Computed values

compound & symmetry & system & functional & result \\
\hline
CuAgOS & No. 11 & - & DFT (r2SCAN) & G-modulus 22.3 GPa; Young's modulus 61.1 GPa; ν 0.37; density 6.00 g/cm^3; bulk modulus 72.9 GPa; A_U 5.6 \\
intermetallic Cu₃Ga & No. 194 & - & DFT (r2SCAN) & density 8.91 g/cm^3; energy relative to competing phases -4 meV/atom; cohesion energy 3.74 eV atom⁻¹; total DOS at the Fermi energy 0.30 per eV per atom \\
ordered HgSe₀.₇₅S₀.₂₅ & No. 154 & - & r2SCAN+rVV10 & cell volume per atom 25.6 Å³/atom \\
intermetallic PtAuIn₂ (101̄1) & No. 164 & top layer In, then Au & DFT (r2SCAN) & work function 4.01 eV \\
NOClF₄ & No. 108 & - & PET-OMAD-S+D3(BJ) (machine-learned potential) & lowest zone-center optical phonon frequency (negative if imaginary) -29.97 cm^-1 \\
Ge3Te2Se & P3m1 & - & HSE06 + spin-orbit coupling & relaxation-time-normalized electrical conductivity of the undoped crystal parallel to the a axis at 300 K 5.6e-05 ×10¹⁸ per Ω m s; relaxation-time-normalized electrical conductivity of the undoped crystal parallel to the a axis at 600 K 0.039 ×10¹⁸ per Ω m s; relaxation-time-normalized electrical conductivity of the undoped crystal parallel to the a axis at 900 K 0.48 ×10¹⁸ per Ω m s; intrinsic electrical conductivity in the c direction divided by the relaxation time at 600 K 0.044 ×10¹⁸ per Ω m s; intrinsic electrical conductivity in the c direction divided by the relaxation time at 900 K 0.48 ×10¹⁸ per Ω m s \\
Cr2Ni9Rh & P4/mmm & - & DFT (r2SCAN) & ρλ product along the least favorable axis 14.1 ×10⁻¹⁶ Ω m²; spin polarization of the current 21 % \\
yttrium tantalum oxide YTa₃O₉ & No. 1 & - & DFT (r2SCAN) & G-modulus 77.1 GPa; Young's modulus 200 GPa; ν 0.30; density 7.30 g/cm^3; bulk modulus 163 GPa; A_U 0.93 \\
intermetallic Sr₂ZnGa₄Al₃ & No. 115 & - & DFT (PBEsol) & DOS within ~0.4 eV of E_F 0.251 states/eV per atom \\
intermetallic Mg₈RuPd₂ & No. 71 & - & DFT (r2SCAN) & Im ε_inter at ħω = 3 eV 9.5; Im ε_inter at ħω = 5 eV 4.0 \\
Ca2MnPd4Ge3 & P-4m2 & - & DFT (r2SCAN) & nearest-neighbour bond length d(Pd–Ge) 2.44 Å; nearest-neighbour bond length d(Mn–Pd) 2.57 Å; nearest-neighbour bond length d(Ca–Pd) 3.22 Å \\
niobium vanadium oxide NbVO₅ & No. 85 & - & a learned potential, harmonic, on a structure that the potential relaxed and DFT didn't & frequency of the softest zone-centre optic mode with a machine-learning interatomic potential (negative when imaginary) 77 cm^-1; MLIP highest zone-center phonon frequency without the non-analytical correction 982 cm^-1; MLIP-predicted frequency of the softest cell-doubling mode (negative for an unstable mode) 64 cm^-1; wavenumber of the largest imaginary mode from a machine-learned force field (written as negative, 0 if absent) 0 cm^-1; maximum phonon frequency (machine-learning potential) 1036 cm^-1; average phonon frequency from a machine-learning interatomic potential 398 cm^-1 \\
barium palladium gold nitride Ba₈PdAu₂N & No. 65 & - & DFT (r2SCAN) & ΔE_f -0.50 eV atom⁻¹ \\
calcium bismuth sulfide CaBi₂S₄ & No. 63 & - & r2SCAN+rVV10 & n-type DOS effective mass 0.37 m_0; effective density of states at the conduction band edge at 300 K 5.7e+18 cm⁻³; ΔE to next CB 0.05 eV; hole effective mass 0.67 m_0; m*_DOS,h 1.6 m_0; valence-band effective DOS at 300 K 5e+19 cm⁻³ \\
TiTa2C3 & Immm & - & DFT (r2SCAN) & highest phonon frequency ω_max 735 cm^-1; phonon band center 396 cm^-1; Θ_D from the first moment of the phonon DOS 760 K; largest gap in the phonon spectrum 233 cm^-1; zero-point energy 73.6 meV/atom; specific isochoric heat capacity c_v at T = 298 K 0.242 J/g·K \\
lanthanum nickel germanide LaNiGe₃ & No. 107 & - & DFT (r2SCAN) & lanthanum 5d occupation number per atom 2.2; occupied La 5d band center relative to the Fermi level -3.54 eV; lanthanum 4f occupation number per atom 0.2; occupied La 4f band center relative to the Fermi level -1.80 eV; nickel 3d occupation number per atom 8.9; occupied Ni 3d band center relative to the Fermi level -2.50 eV \\